r2SCAN+U predicts that VP2O7 in I212121 has a net magnetisation of 0.00 μB per formula unit.
r²SCAN predicts that pyrochlore neodymium stannate (remark: 4f moments left out) has a magnetic moment of 0.00 μB per formula unit.
r²SCAN predicts that Mg2Cu2GaAl in Cmcm has a total spin moment per formula unit of 0.00 μB.
PBE predicts that TiPbCSn in P3m1 (remark: another spin order may be lower) has a net moment per formula unit of 1.21 μB.
HSE06 predicts that hafnium carbodiimide in I4/mmm has a net magnetic moment of 0.00 μB per formula unit.
r²SCAN gives Ni3MnFe2O8 in Cm a net moment per formula unit of 5.00 μB.
r²SCAN predicts that KLi2P in Pmmn has a total magnetic moment of 0.00 μB/formula unit.
r²SCAN predicts that Y3Pd20Si6 in Fm-3m has a magnetic moment per formula unit of 0.00 μB.
r²SCAN gives SrCaMn4O8 in Immm a net magnetic moment of 0.00 μB/formula unit.
r²SCAN gives Pr4O4Se3 in Amm2 (remark: 4f moments left out) a net magnetic moment of 0.00 μB per formula unit.
r²SCAN predicts that tin(IV) fluoride in R3m has a net magnetic moment of 0.00 μB per formula unit.
r²SCAN predicts that SrCo2H6 in Pmma has a net magnetic moment of 0.00 μB per formula unit.
r²SCAN predicts that Cu3Be in P4/mmm has a total spin moment of 0.00 μB per formula unit.
HSE06+D3 predicts that (NH4)2ThW6(S2)6(S6)S2Br8Cl6 in P-1 has a total spin moment per formula unit of 0.00 μB.
PBE gives NaLaRu2O6 in Amm2 (remark: another spin order may be lower) a net magnetic moment of 1.36 μB/formula unit.
rev-vdW-DF2 predicts that nitrogen trifluoride in Pa-3 has a magnetic moment per formula unit of 0.00 μB.
r²SCAN predicts that V4O9 in Pnma has a magnetic moment of 2.00 μB/formula unit.
HSE06 predicts that FePdF6 in R-3 has a net magnetic moment of 4.0 μB/formula unit.
r2SCAN+rVV10 gives LaGaTe3 in Cmcm a total magnetic moment of 0.00 μB per formula unit.
MGGAC gives Er2BiN2 in I4/mmm (remark: another spin order may be lower) a magnetic moment per formula unit of 5.96 μB.
BLYP gives CeWO4Cl in Pc a magnetic moment of 0.25 μB per formula unit.
RPBE predicts that scheelite lithium gadolinium fluoride (remark: in its own antiferromagnetic order) has a magnetic moment of 0.00 μB per formula unit.
r²SCAN predicts that Ca2IrGaC6 in P-6m2 has a net moment of 0.00 μB/formula unit.
r²SCAN gives MnCoGa2 in P-3m1 a total magnetic moment of 0.00 μB/formula unit.
r2SCAN+rVV10 predicts that CdI2-type cobalt(II) bromide (remark: in its own antiferromagnetic order) has a magnetic moment of 0.00 μB per formula unit.
r²SCAN gives nickel mononitride in F-43m a net moment of 0.00 μB/formula unit.
r²SCAN gives Ta4GaPb2 in I4/mmm a total spin moment of 0.00 μB/formula unit.
r²SCAN predicts that AgSrO2 in C2/m has a total magnetic moment per formula unit of 0.00 μB.
r²SCAN gives osmium ditelluride in Pnma a total magnetic moment per formula unit of 0.00 μB.
DD-PBE0 predicts that Cs2MoOBr5 in I4mm (remark: another spin order may be lower) has a total magnetic moment of 1.00 μB/formula unit.
r²SCAN predicts that KScMnCl6 in P312 (remark: another spin order may be lower) has a total spin moment per formula unit of 5.00 μB.
r2SCAN+rVV10 predicts that PtVTe2 in P21/c has a magnetic moment of 0.00 μB per formula unit.